Computed values

| Formula | Space group | Method | Result |
|---|---|---|---|
| 2H-tungsten diselenide | - | OFR2 | volume of the conventional unit cell 125.3 Å³; number of formula units Z 2 |
| PbGe<sub>2</sub>Si<sub>5</sub> | Cm, monoclinic | HSE06 | volume of the conventional unit cell (Z = 2) 363.9 Å³; volume per atom 22.75 Å³ |
| Cu<sub>3</sub>La | Pmmn, orthorhombic | r²SCAN | volume of the conventional unit cell (Z = 2) 147.3 Å³ |
| WNb | Fd-3m, cubic | r²SCAN | volume of the conventional unit cell 268.0 Å³; number of formula units Z 8 |
| R8 germanium | R-3, rhombohedral | LDA | volume of the conventional unit cell (hexagonal axes, 24 atoms) 475.5 Å³ |
| RuPtCuAl3 | No. 47 | PET-OMAD-S (machine-learned potential) | volume of the conventional unit cell (Z = 1) 95.15 Å³ |
| Mo<sub>2</sub>Ru | P-3m1, trigonal | GGA-PBEsol | volume of the conventional unit cell 44.31 Å³; number of atoms in the cell 3 |
| Cs2Li4Br3Cl3 | I222 | HISS+SOC | volume of the conventional unit cell (24 atoms) 658.9 Å³ |
| Cu<sub>2</sub>La<sub>4</sub>O | I4/mmm, tetragonal | r²SCAN | volume of the conventional unit cell 357.7 Å³; number of atoms in the cell 14; volume per atom 25.55 Å³ |
| GaSrF<sub>5</sub> | C2/c, monoclinic | GGA-PBEsol | volume of the conventional unit cell 440.3 Å³; number of atoms in the cell 28 |
| Bi<sub>2</sub>Cu<sub>2</sub>O<sub>2</sub>SSe | P4mm, tetragonal | r2SCAN+D3(BJ) | volume of the conventional unit cell 131.3 Å³; number of formula units Z 1; volume per atom 16.41 Å³ |
| B7N5P2 | I-4m2 | GGA-PBEsol | volume of the conventional unit cell 205.2 Å³; number of formula units Z 2; volume per atom 7.327 Å³ |
| Ni<sub>2</sub>Cs<sub>2</sub>O<sub>3</sub> | C2/m, monoclinic | HSE06 | volume of the conventional unit cell (Z = 2) 365.3 Å³; volume per atom 26.09 Å³ |
| SnTi<sub>2</sub>Ca<sub>2</sub>O<sub>8</sub> | C2/m, monoclinic | LDA+U | volume of the conventional unit cell (Z = 2) 327.8 Å³; volume per atom 12.61 Å³ |
| Zr<sub>2</sub>ICl<sub>5</sub> | Amm2, orthorhombic | r2SCAN+rVV10 | volume of the conventional unit cell 467.2 Å³; number of atoms in the cell 16; volume per atom 29.20 Å³ |
| Li3Ga3Te2S4 | I-42d | r²SCAN | volume of the conventional unit cell 1099 Å³; number of atoms in the cell 48 |
| Ca<sub>3</sub>AsNbO<sub>7</sub> | I4mm, tetragonal | PBE+D3(BJ) | volume of the conventional unit cell 324.3 Å³; number of atoms in the cell 24 |
| Ga<sub>2</sub>Au | Fm-3m, cubic | GGA-PBE | volume of the conventional unit cell (Z = 4) 238.7 Å³; volume per atom 19.89 Å³ |
| Sn<sub>2</sub>LuCsO<sub>6</sub> | P6<sub>3</sub>/mcm, hexagonal | r²SCAN | volume of the conventional unit cell 395.0 Å³; number of atoms in the cell 20; volume per atom 19.75 Å³ |
| SnGeBi2Sb2Te8 | P2 | PET-OMat-S (machine-learned potential) | volume of the conventional unit cell 492.9 Å³; number of atoms in the cell 14 |
| YSc3InN5 | Cm | GGA-PBE | volume of the conventional unit cell (Z = 2) 250.7 Å³ |
| NiHfSi<sub>2</sub> | P4/mmm, tetragonal | WC | volume of the conventional unit cell (4 atoms) 55.73 Å³ |
| TiZr<sub>7</sub>Ag<sub>32</sub>Se<sub>32</sub> | I-42m, tetragonal | HSEsol | volume of the conventional unit cell (144 atoms) 3619 Å³; volume per atom 25.13 Å³ |
| MgCs<sub>2</sub>GeCl<sub>6</sub> | Fm-3m, cubic | r²SCAN | volume of the conventional unit cell (40 atoms) 1114 Å³ |